{"compound": "cubic ordered Hg0.75Zn0.25S", "space_group": "P-43m, No. 215", "method": "HSE06", "calculated band gap [eV]": 1.04}
{"compound": "Ca2CuAl3", "space_group": "R-3m", "method": "LDA", "calculated band gap [eV]": 0.00}
{"compound": "monoclinic Pa2SnS6", "space_group": "C2/c, No. 15", "method": "r2SCAN+rVV10", "electron mass (at 5° from the normal to the ab plane) [m_e]": 5.2, "electron mass (at 5° from a) [m_e]": 10, "electron mass (along b) [m_e]": 32}
{"compound": "monoclinic Mg2Ag3Ga4", "space_group": "C2/m, No. 12", "method": "r2SCAN", "absorption of a small sphere in water (400 to 700 nm) [μm²/μm³]": 8.7, "absorption of a small sphere in water (700 to 1350 nm) [μm²/μm³]": 2.3}
{"compound": "hexagonal Hf3Ti2Sn3", "space_group": "P6_3/mcm, No. 193", "method": "r2SCAN", "unscreened plasma energy of free electrons [eV]": 2.29, "least unscreened plasma energy over polarisations [eV]": 1.99, "lowest plasmon [eV]": 16.26, "sunlight absorbed by an opaque piece [%]": 48, "daylight through a 10 nm film [%]": 21, "width of hyperbolic range [eV]": 0.00}
{"compound": "tetragonal SrGaN", "space_group": "P4/nmm, No. 129", "method": "HSE12s", "remark": "without LO-TO splitting", "highest zone-center phonon [cm-1]": 738}
{"compound": "tetragonal Ta2Pt", "space_group": "I4/mcm, No. 140", "method": "HSEsol", "density of states within about 0.2 eV of the Fermi level [states/eV per atom]": 0.472}
{"compound": "Zr4CoSe8", "space_group": "C2/m", "method": "HSE06", "calculated band gap [eV]": 0.00}
{"compound": "tetragonal ErPS4", "space_group": "I4_1/acd, No. 142", "method": "r2SCAN", "field gradient Vzz (P) [×10²¹ V/m²]": 0.51, "field gradient's asymmetry (P)": 0.59}
{"compound": "monoclinic NaNdP4O12", "space_group": "P2_1/c, No. 14", "method": "r2SCAN shifted to the HSE06 gap", "refractive index at 589 nm (along b)": 1.59, "refractive index at 589 nm (along a)": 1.60, "refractive index at 589 nm (perpendicular to the ab plane)": 1.63}
{"compound": "RbSr(CO3)F", "space_group": "P-6m2", "method": "the RPA on the bulk modulus (on r2SCAN's orbitals)", "bulk modulus by the RPA [GPa]": 50}
{"compound": "orthorhombic bismuth selenobromide", "space_group": "Pnma, No. 62", "method": "r2SCAN+rVV10", "elastic constant (C44) [GPa]": 13.5, "elastic constant (C55) [GPa]": 14.2, "elastic constant (C66) [GPa]": 5.4}
{"compound": "junction between GaAs0.25Sb0.75 and In0.875Al0.125As0.125P0.875, (001) orientation, at the in-plane lattice constant of InP", "method": "HSE06 + spin-orbit coupling", "electron barrier from the first layer into the second [eV]": -0.205, "hole barrier from the first layer into the second [eV]": 1.03, "calculated first layer's gap [eV]": 0.634, "calculated second layer's gap [eV]": 1.46}
{"compound": "monoclinic CoTeCl", "space_group": "C2/m, No. 12", "method": "r2SCAN+rVV10", "energy above hull [meV/atom]": 123, "cohesive energy [eV/atom]": 3.45, "density [g/cm³]": 5.73, "formation energy with spin-orbit coupling [eV/atom]": -0.507}
{"compound": "orthorhombic silver sulfate", "space_group": "Fddd, No. 70", "system": "V(O) defect, optimal growth conditions for forming the defect", "method": "r2SCAN with HSE06 band edges", "remark": "further charges may be stable", "formation energy with Fermi level in mid gap [eV]": 1.25}
{"compound": "CoSi2 deposited on Si(111), with Au segregation", "method": "r2SCAN", "interface energy [J/m²]": 0.65}
{"compound": "hexagonal TaMnP", "space_group": "P-62m, No. 189", "method": "r2SCAN", "states at the Fermi level [per eV per atom]": 0.42}
{"compound": "tetragonal double perovskite Sr2CdWO6", "system": "pressurized to 6 GPa", "method": "r2SCAN", "volume [Å³/atom]": 13.1}
{"compound": "orthorhombic Rb2KInSb2", "space_group": "Ibam, No. 72", "method": "r2SCAN+rVV10", "electron mass (along c) [m_e]": 0.39, "electron mass (along a) [m_e]": 0.55, "electron mass (along b) [m_e]": 0.75}
{"compound": "triclinic NaBaBi(BO3)2", "space_group": "P-1, No. 2", "method": "r2SCAN+rVV10", "electron effective mass [m_e]": 1.01}
{"compound": "monoclinic Ca3Ga2N4", "space_group": "C2/c, No. 15", "method": "r2SCAN", "mean Bader basin volume (Ca) [Å³]": 12.1, "mean Bader basin volume (Ga) [Å³]": 9.9, "mean Bader basin volume (N) [Å³]": 16.6}
{"compound": "triclinic Ti2O(PO4)2", "space_group": "P-1, No. 2", "method": "r2SCAN", "electron density of states mass [m_e]": 14, "effective density of conduction states at 300 K [per cm³]": 1.2e+21, "distance to the next conduction band [eV]": 0.00, "hole mass [m_e]": 11, "hole density of states mass [m_e]": 11, "effective density of valence states at 300 K [per cm³]": 8.8e+20}
{"compound": "orthorhombic Sr3Mg4Si4", "space_group": "Immm, No. 71", "method": "r2SCAN", "elastic constant (C44) [GPa]": 42.9, "elastic constant (C55) [GPa]": 42.4, "elastic constant (C66) [GPa]": 48.4}
{"compound": "non-crystalline HZO (Hf:Zr = 90:10)", "method": "r2SCAN with HSE06's shift", "remark": "a learned potential made the glass", "calculated Tauc gap [eV]": 5.282, "refractive index at 633 nm": 2.115}